Computed values

Calculations on Nb on Li's site in ilmenite-type LiNbO3 in R-3 with hybrid DFT (HSE06) (remark: further charges may be stable) yield a transition level above valence band (-2/-3) of 4.73 eV, a transition level below conduction band (-2/-3) of 0.77 eV, a transition level above valence band (-3/-4) of 4.98 eV and a transition level below conduction band (-3/-4) of 0.52 eV.
Calculations on a vacancy on the O sublattice in BaSn₂O₃ in #15 (atomic position 4e: 0, 0.63, 0.25) with DD-RSH-CAM (remark: further charges may be stable) yield a transition level above valence band (+2/+1) of 0.60 eV, a transition level below conduction band (+2/+1) of 1.51 eV, a transition level above valence band (+1/0) of 0.84 eV and a transition level below conduction band (+1/0) of 1.28 eV.
With r2SCAN+rVV10 with HSE06 band edges, we obtain for Mo vacancy in W2MoSe2S4 in P-6m2 a transition level above valence band (0/-1) of 0.81 eV and a transition level below conduction band (0/-1) of 0.67 eV.
With r2SCAN+rVV10 with HSE06 band edges, we obtain for a B atom occupying a Sb lattice site in antimonselite (Sb₂Se₃) (Wyck. 4c, x/a = 0.03, y/b = 0.25, z/c = 0.17) (remark: further charges may be stable) a transition level above valence band (0/-2) of 1.19 eV and a transition level below conduction band (0/-2) of 0.22 eV.